## Zr4PbC2Se in P-6m2, on the lattice of Zr4SnC2Se
HSE06 hybrid DFT results
theoretical VBM–CBM gap: 0.00 eV

## Ba2ZnV2O8 in P2_1/c, geometry: r2SCAN
HISS results
theoretical VBM–CBM gap: 5.89 eV

## VFeNiGa in F-43m
HSE06 hybrid DFT results
theoretical VBM–CBM gap: 0.00 eV

## CrNiRu3 in P2_1/m
HSE06 hybrid DFT results
theoretical VBM–CBM gap: 0.00 eV